Simulation summary

Compound & Space group & Method & Result \\
\hline
Br1 Cd1 Cl2 K1 & P4/mmm, tetragonal & MS2 & conventional cell volume (Z = 1) 147.1 Å³ \\
Cu1 In1 Mn2 Te4 & I-42m, tetragonal & r2SCAN meta-GGA & conventional cell volume (16 atoms) 492.3 Å³ \\
Y2Bi3Te & P4mm & r2SCAN meta-GGA & conventional cell volume 181.9 Å³; number of formula units Z 1 \\
K1 Rb3 Se1 Te1 & R3m, rhombohedral & mBEEF & conventional cell volume (hexagonal axes) 846.0 Å³; number of formula units Z 3; volume per atom 47.00 Å³ \\
In3 Mg2 N4 Na2 Zr8 & P3m1, trigonal & DFT (PBEsol) & conventional cell volume (19 atoms) 358.9 Å³ \\
Ge2 Rh2 Y1 & I4/mmm, tetragonal & MACE-MPA-0 (machine-learned potential) & conventional cell volume 178.4 Å³; number of formula units Z 2; volume per atom 17.84 Å³ \\
C1 Ge1 Hf1 Sn1 & R3m, rhombohedral & PET-OMAD-S (machine-learned potential) & conventional cell volume (hexagonal axes) 230.2 Å³; number of formula units Z 3 \\
H2 Ni1 Pd1 & P4/mmm, tetragonal & r2SCAN meta-GGA & conventional cell volume (4 atoms) 30.16 Å³ \\
O4 Sn1 Zr1 & Cmmm, orthorhombic & MACE-MPA-0 (machine-learned potential) & conventional cell volume 156.5 Å³; number of formula units Z 2 \\
Cl1 Mg2 P1 & P-6m2, hexagonal & PET-OMat-S (machine-learned potential) & conventional cell volume (4 atoms) 91.79 Å³; volume per atom 22.95 Å³ \\
CdI2-type MgI2 & P-3m1 & r2SCAN+rVV10 & conventional cell volume (3 atoms) 102.8 Å³; volume per atom 34.28 Å³ \\
Na2ScCl5 & P4/mmm & WC & conventional cell volume 230.4 Å³; number of formula units Z 1 \\